DFT results

rhombohedral SrSn<sub>2</sub>Sb<sub>2</sub> (R-3m)
functional: r²SCAN+rVV10
D<sub>calc</sub>: 5.88 g/cm^3
energy relative to competing phases: -7 meV per atom
cohesive energy per atom: 3.40 eV/atom
N(E<sub>F</sub>): 0.03 per eV per atom

La2Pd3Sn5 (Ibam)
functional: r2SCAN meta-GGA
nearest-neighbour Pd–Sn distance: 2.60 Å
nearest-neighbour La–Sn distance: 3.24 Å

tetragonal Cu<sub>2</sub>AuZn<sub>2</sub> (P4/mbm)
functional: r2SCAN meta-GGA
interband ε<sub>2</sub> at 3 eV: 12
interband ε<sub>2</sub> at 5 eV: 5.1

IrPd4In5 (P4/mmm)
functional: r2SCAN meta-GGA
plasma energy: 6.32 eV
RMS Fermi velocity: 9.15 ×10⁵ m/s
resistivity–mean free path product (ρλ): 11.8 ×10⁻¹⁶ Ω m²
smallest principal plasma frequency: 6.28 eV
maximum Drude plasma frequency: 6.40 eV
ρλ along the most favorable axis: 11.3 ×10⁻¹⁶ Ω m²

half-Heusler ZrCoSb (F-43m)
functional: BLYP
mean atomic volume: 19.8 Å³/atom

trigonal Tl<sub>3</sub>Ca<sub>2</sub>HgF<sub>9</sub> (P-3m1)
functional: r2SCAN meta-GGA
electron effective mass m*: 0.97 m_e

NaCuRhCl6 (C2/c)
functional: r²SCAN+U
magnetic moment per atom: 0.00 μB per atom

monoclinic Ga<sub>3</sub>Al<sub>2</sub>N<sub>2</sub>P<sub>3</sub> (Cm)
functional: HISS
theoretical bandgap energy: 1.25 eV

cadmium chromium selenide spinel
functional: PBE+D3
remark: D3 may have made this false
static dielectric constant κ: 15.0
observed: static permittivity 10.27 (spinel, 79 K)

rhombohedral VCoSi (R-3m), manganese substituting for cobalt (next to 2 Si and 6 V), 12.5% Mn doping
functional: DFT (PBEsol)
remark: doubtful
total spin magnetic moment of the cell: 0.146 μ_B
maximum site-projected spin moment: 0.017 μ_B

cubic Ni<sub>3</sub>Si(111)/hexagonal Ru(0001) junction, fit 2
functional: r²SCAN+rVV10
work per unit area to separate the interface into two free surfaces: 4.63 J/m2
shortest nearest-neighbor distance across the interface: 2.40 Å
ΔΦ (Ni<sub>3</sub>Si relative to Ru): 0.0481 eV

tetragonal Sr<sub>2</sub>Ir<sub>4</sub>InSb<sub>3</sub> (P-4m2)
functional: r2SCAN meta-GGA
modulus of the indium nuclear quadrupole coupling e²Qq/h: 105 MHz
highest NQR transition frequency for In: 17.5 MHz